Cd10AgCu [P4/mmm], 2 + 2 superlattice; DFT (PBEsol); energy of formation 0.02 eV/atom
Al6CuRh5 [Immm]; r2SCAN meta-GGA; permittivity at 633 nm (ε1) -5.1; permittivity at 633 nm (ε2) 12
Sn2Cd2SSe3 [Pmm2], on the lattice of Pb2Sn2SSe3; r2SCAN meta-GGA; lowest optical phonon at the zone centre (negative if imaginary) -153.7 cm⁻¹
orthorhombic Ta3N5, -1.5% uniaxial strain along [100]; DFT (PBEsol); mean electron mass 0.39 m_e
ZnAgPdCa [R3m]; DFT (PBEsol); elastic constant C13 28.39 GPa; elastic constant C33 58.43 GPa; elastic constant C44 20.15 GPa; Drude plasma energy (mean over directions) 6.254 eV; Drude plasma energy (in the basal plane) 6.847 eV; Drude plasma energy (along c) 4.858 eV
AlMn3Ta2 [Cmmm], -1.2% biaxial strain in the (001) plane; r2SCAN meta-GGA; density of states within about 0.2 eV of the Fermi level 0.459 states/eV per atom; spin polarisation near the Fermi level -82.79 %; largest spin moment on one atom 1.037 μB
Y3Rh2In3 [P-62m]; r2SCAN meta-GGA; volume 22.8 Å³/atom
Zr2SeS2 [C2/m]; r2SCAN meta-GGA; reflectance (450 nm) 22 %; reflectance (550 nm) 23 %; reflectance (633 nm) 40 %; reflectance (650 nm) 43 %
MnLi5O4 [P-1]; r²SCAN+U; field gradient Vzz (Mn) 5.98 ×10²¹ V/m²; field gradient's asymmetry (Mn) 0.11; quadrupole coupling size (Mn) 47.7 MHz; highest NQR line (Mn) 14.3 MHz
K2ScF5 [P4/mmm]; DFT (PBEsol); mean electron mass 0.61 m_e
VCo2Si2 [I4/mmm]; HSE06 hybrid DFT; density of states within about 0.2 eV of the Fermi level 0.351 states/eV per atom; shear modulus (Hill average) 91.15 GPa; Young's modulus (Hill average) 239.3 GPa; elastic constant C11 315.7 GPa; elastic constant C12 155.6 GPa; elastic constant C13 144.5 GPa
Sn2NpLiBr8 [P2/m]; r²SCAN+U; site moments (Np) 3.78 μB
RbLiB2H8 [Cmc21], holes; r²SCAN + SOC (remark: The holes are so heavy that they may hop rather than move in bands, which the calculation assumes); Seebeck coefficient at 900 K (doping 1e+18 per cm³) 905 μV/K; Seebeck coefficient at 900 K (doping 1e+19 per cm³) 707 μV/K; Seebeck coefficient at 900 K (doping 1e+20 per cm³) 508 μV/K; Seebeck coefficient at 900 K (doping 1e+21 per cm³) 309 μV/K
ZnCuAgY3Mg3 [P3], indium incorporated on the zinc sublattice, 1 in 6; r²SCAN+SOC; density of states within about 0.4 eV of the Fermi level 0.765 states/eV per atom
Mn2Cr [P-3m1]; r2SCAN meta-GGA; mean interband ε2 from 800 to 2500 nm 29
Sb2InSn [P4/mmm], -3% biaxial strain in the (001) plane; r²SCAN-L; volume 27.3 Å³/atom
Y5Ge3/O-terminated diamond(110) interface; r²SCAN with HSE06 band edges (remark: this method failed its lab check); electron barrier 3.15 eV; hole barrier 2.15 eV
Mo3Bi10O24 [C2], molybdenum-on-bismuth antisite defect, site 4c at 0.24 0.48 0.81, in the growth that favours it most; r²SCAN with HSE06 band edges (remark: From another starting structure this defect rearranged the whole cell, so a lower form exists, its energies are upper limits, and its levels may be wrong); formation energy with Fermi level in mid gap 0.01 eV
PdScLiGe [P-43m], -1.5% biaxial strain in the (111) plane, other dimensions held; r2SCAN meta-GGA; density of states within about 0.4 eV of the Fermi level 0.436 states/eV per atom; energy relative to the unstrained cell 4.947 meV/atom; mean in-plane stress, positive in tension -3.198 GPa
La6GeSe3S2 [C2/m]; r²SCAN+rVV10; electrons per atom (filled shells, La 5d) 2.0; electrons per atom (filled shells, La 4f) 0.2; band centre from the Fermi level (filled shells, La 4f) -2.27 eV; electrons per atom (filled shells, Ge 4s) 1.3; band centre from the Fermi level (filled shells, Ge 4s) -7.76 eV; electrons per atom (filled shells, Ge 4p) 3.0
Hg4Te2SeS [I-42m]; r²SCAN+rVV10; volume 30.9 Å³/atom
ScSBr [Pmmn]; r2SCAN meta-GGA; net moment 0.00 μB/atom
ZnMo2O4 [Fd-3m]; GW (G0W0@r²SCAN); theoretical band gap 1.99 eV
ZrNi6Zn5 [P2/m]; r2SCAN meta-GGA; field gradient Vzz (Zr) -1.24 ×10²¹ V/m²; field gradient's asymmetry (Zr) 0.61; quadrupole coupling size (Zr) 5.26 MHz; highest NQR line (Zr) 1.48 MHz